At the r²SCAN level, Cu3NbSe3S [R3m] (remark: signs depend on the cell's orientation) shows an ionic Pockels tensor component r33^ion of -0.13 pm/V, an ionic Pockels tensor component r22^ion of 0.09 pm/V, an ionic Pockels tensor component r51^ion of 0.03 pm/V and an ionic Pockels tensor component r13^ion of 0.11 pm/V. According to r²SCAN, Pb2B2O5 [P1] (remark: signs depend on the cell's orientation) has an ionic Pockels tensor component r51^ion of -1.06 pm/V, an ionic Pockels tensor component r23^ion of -1.41 pm/V, an ionic Pockels tensor component r63^ion of -0.36 pm/V, an ionic Pockels tensor component r11^ion of -0.90 pm/V, an ionic Pockels tensor component r21^ion of 0.39 pm/V and an ionic Pockels tensor component r52^ion of -0.15 pm/V. According to r²SCAN, Cd3BeO4 [Pmn21] (remark: signs depend on the cell's orientation) has an ionic Pockels tensor component r33^ion of 0.12 pm/V, an ionic Pockels tensor component r13^ion of 0.68 pm/V, an ionic Pockels tensor component r51^ion of 0.29 pm/V, an ionic Pockels tensor component r42^ion of 0.60 pm/V and an ionic Pockels tensor component r23^ion of 0.40 pm/V. At the r²SCAN level, CuAuIn2S4 [Fmm2] (remark: signs depend on the cell's orientation) shows an ionic Pockels tensor component r42^ion of -4.40 pm/V, an ionic Pockels tensor component r33^ion of -2.71 pm/V, an ionic Pockels tensor component r51^ion of 1.55 pm/V, an ionic Pockels tensor component r23^ion of -1.82 pm/V and an ionic Pockels tensor component r13^ion of -0.43 pm/V. According to r2SCAN and r2SCAN+rVV10, Cu2WTe4 [I-42m] (remark: signs depend on the cell's orientation) has an ionic Pockels tensor component r41^ion of 0.79 pm/V and an ionic Pockels tensor component r63^ion of 0.94 pm/V. At the r2SCAN and r2SCAN+rVV10 level, Ba4OBr6 [P63mc] (remark: signs depend on the cell's orientation) shows an ionic Pockels tensor component r13^ion of -0.55 pm/V, an ionic Pockels tensor component r51^ion of -0.39 pm/V and an ionic Pockels tensor component r33^ion of -0.06 pm/V.